First-principles data

## γ-AlTi (P4/mmm, no. 123), -0.8% uniaxial strain along [110]
DFT-PBEsol results
mean ε_trans: 0.286 %

## V2Sb (I4/mmm, no. 139)
DFT-r2SCAN results
magnetic moment: 0.0 Bohr magnetons per atom

## SnWO4 (C2/c)
DFT-r2SCAN results
conduction-band effective mass: 1.27 m₀

## V2W (Fd-3m, no. 227)
PW91 results
density of states within about 0.2 eV of the Fermi energy: 0.545 states/eV per atom